Calculated properties

Crystal  Symmetry  System  Functional  Remark  Highest zone-center phonon [cm⁻¹]
C15 LaNi2  -  -  SevenNet-l3i5 (machine-learned potential)  without LO-TO splitting  217
CdPbF6  R-3, rhombohedral  biaxially strained by -1.5% in the (0001) plane  HSE  doubtful: it relaxed to a cell whose proportions differ from the given one's by over 8%; without LO-TO splitting  570
B3GaAs4  P3m1, trigonal  cell parameters taken from B3GaP4  r²SCAN  without LO-TO splitting  789
SrNiZn2  R3m, rhombohedral  cell parameters taken from SrNiCu2  GGA-PBEsol  without LO-TO splitting  267
Ca5B3O9F  Cm, monoclinic  at p = 8 GPa  r²SCAN  without LO-TO splitting  1398
Cu3Au-type ZnPt3  -  -  GGA-PBEsol  without LO-TO splitting  199
LiNbPtZn  F-43m, cubic  -  GGA-PBEsol  without LO-TO splitting  415
MgCu4Al  F-43m, cubic  cell parameters taken from MgCu4In  r²SCAN  without LO-TO splitting  307